Calculated properties

hexagonal PdSrSb (P6̄m2), +3% strain along the [11̄00] axis, no transverse cell relaxation | DFT (PBEsol) | density of states within about 0.2 eV of the Fermi level 0.522 states/eV per atom | mean Fermi velocity 5.714 10⁵ m/s | uniaxial stress, positive in tension 3.722 GPa
alpha-Ti | HSE03 | density of states within about 0.2 eV of the Fermi level 0.664 states/eV per atom | mean Fermi velocity 3.757 10⁵ m/s
rhombohedral Al₃Ga₂P₃Sb₂ (R3m), in the unit cell of Ga₂Al₃P₃As₂ | v2-sregTM | density of states within about 0.2 eV of the Fermi level 0.048 states/eV per atom
BaSr4Ca8 (C2/m), (010) surface, 8.5 Å film | HSE06 hybrid DFT | density of states within about 0.2 eV of the Fermi level 0.950 states/eV per atom
rhombohedral Ag₂S₃ (R3̄m) | r2SCAN+D3(BJ) | density of states within about 0.2 eV of the Fermi level 0.452 states/eV per atom
tetragonal Pd₃Rh₂ (I4/mmm), in the unit cell of Rh₂Ni₃ | r2SCAN+rVV10 (remark: doubtful: the cells may be in different spin or electronic states, so their differences needn't come from the stated change) | density of states within about 0.2 eV of the Fermi level 1.318 states/eV per atom
tetragonal AuNbTiTa (P4mm) | rSCAN | density of states within about 0.2 eV of the Fermi level 0.871 states/eV per atom | mean Fermi velocity 3.661 10⁵ m/s
cubic SbRh₃ (Pm3̄m), biaxially strained by -2.4% in the (001) plane | DFT-LDA | density of states within about 0.2 eV of the Fermi level 0.570 states/eV per atom | mean Fermi velocity 3.513 10⁵ m/s | energy relative to the unstrained cell 19.51 meV/atom | mean in-plane stress, positive in tension -9.274 GPa
tetragonal CaN₂ (I4/mmm) | r2SCAN+D3(BJ) | density of states within about 0.2 eV of the Fermi level 0.422 states/eV per atom | mean Fermi velocity 5.712 10⁵ m/s | Drude plasma energy (mean over directions) 5.621 eV | Drude plasma energy (in the basal plane) 4.662 eV | Drude plasma energy (along c) 7.165 eV | resistivity times mean free path, ρλ (mean over directions) 9.876 10⁻¹⁶ Ω m²
tetragonal NbTiAs (P4/nmm), in the unit cell of TiNbSb | r2SCAN+SOC | density of states within about 0.2 eV of the Fermi level 0.658 states/eV per atom
tetragonal RuMoV (P4/nmm), (100) facet, slab thickness = 12.1 Å | r2SCAN+SOC | density of states within about 0.2 eV of the Fermi level 0.889 states/eV per atom
tetragonal TlPdMg₄ (I422) | revTPSS | density of states within about 0.2 eV of the Fermi level 0.359 states/eV per atom
rhombohedral OsF₆ (R3̄) | DFT-LDA | density of states within about 0.2 eV of the Fermi level 0.920 states/eV per atom | spin polarisation near the Fermi level 99.93 % | largest spin moment on one atom 1.335 μB
tetragonal Mg₃FeLu₄ (P4/mmm) | HSE06 hybrid DFT | density of states within about 0.2 eV of the Fermi level 0.350 states/eV per atom
monoclinic CuAg₄Co₃ (P2/m), ε_biax = +1.5% in the (001) plane, all other strains zero | DFT (PBEsol) | density of states within about 0.2 eV of the Fermi level 0.937 states/eV per atom | spin polarisation near the Fermi level -64.08 % | largest spin moment on one atom 1.786 μB | energy relative to the unstrained cell 6.263 meV/atom | mean in-plane stress, positive in tension 4.671 GPa
monoclinic RuTa₂Si₂ (C2/m), (001) facet, slab thickness = 7.9 Å | HSE06 hybrid DFT | density of states within about 0.2 eV of the Fermi level 0.656 states/eV per atom
orthorhombic Ir₂Zr (Cmmm), in the unit cell of TiIr₂ | DFT-LDA | density of states within about 0.2 eV of the Fermi level 0.511 states/eV per atom
hexagonal GaCdSc (P6̄m2) | OFR2 | density of states within about 0.2 eV of the Fermi level 0.634 states/eV per atom | mean Fermi velocity 4.786 10⁵ m/s
orthorhombic InZn₂Ti₃ (Cmmm) | DFT-LDA | density of states within about 0.2 eV of the Fermi level 1.131 states/eV per atom | largest spin moment on one atom 0.000 μB
Nb3Au2 (I4/mmm), -3% uniaxial strain along [001] | AM05 | density of states within about 0.2 eV of the Fermi level 0.651 states/eV per atom
tetragonal Co₂SrSiGe (I4mm), in the unit cell of SrRh₂SiGe | HSE06 hybrid DFT (remark: doubtful: the cell isn't fully relaxed) | density of states within about 0.2 eV of the Fermi level 0.388 states/eV per atom | spin polarisation near the Fermi level -11.24 % | largest spin moment on one atom 1.770 μB
monoclinic Lu₄PAsBi₂ (P2/m) | HSE06 hybrid DFT | density of states within about 0.2 eV of the Fermi level 0.110 states/eV per atom
RbMoSeO6 (P312), +1% uniaxial strain along [11-20] | WC | density of states within about 0.2 eV of the Fermi level 0.201 states/eV per atom
orthorhombic AlGaMn₄ (Cmmm), biaxially strained by -2.4% in the (001) plane | SCAN+rVV10 | density of states within about 0.2 eV of the Fermi level 0.970 states/eV per atom
B2 AlRh | HSE12 | density of states within about 0.2 eV of the Fermi level 0.150 states/eV per atom | mean Fermi velocity 7.614 10⁵ m/s
monoclinic W₂Ta₅ (C2/m), biaxially strained by -1.5% in the (001) plane | r2SCAN+SOC | density of states within about 0.2 eV of the Fermi level 0.885 states/eV per atom
rhombohedral NiPdCo₃ (R3m) | MS-B86bl | density of states within about 0.2 eV of the Fermi level 0.926 states/eV per atom | spin polarisation near the Fermi level -65.72 % | largest spin moment on one atom 1.900 μB
hexagonal Ni₃Mg₂P (P6₃/mmc), (101̄0) facet, slab thickness = 12.7 Å | DFT (PBEsol) | density of states within about 0.2 eV of the Fermi level 0.599 states/eV per atom
Co3SiAl2 (P4/mmm) | SCAN | density of states within about 0.2 eV of the Fermi level 0.325 states/eV per atom | spin polarisation near the Fermi level 54.18 % | largest spin moment on one atom 0.650 μB
tetragonal MnCs₂I₅Br (I4mm) | DFT (PBEsol) | density of states within about 0.2 eV of the Fermi level 0.199 states/eV per atom | spin polarisation near the Fermi level 29.64 % | shear modulus (Hill average) 5.77 GPa | Young's modulus (Hill average) 14.80 GPa | elastic constant C11 20.84 GPa | elastic constant C12 3.57 GPa
ScZrZn (P4/nmm) | DFT-LDA | density of states within about 0.2 eV of the Fermi level 0.883 states/eV per atom
hexagonal CrHf₂N (P6₃/mmc) | DFT (PBEsol) (remark: not the ground state) | density of states within about 0.2 eV of the Fermi level 0.593 states/eV per atom | spin polarisation near the Fermi level -9.37 % | largest spin moment on one atom 2.086 μB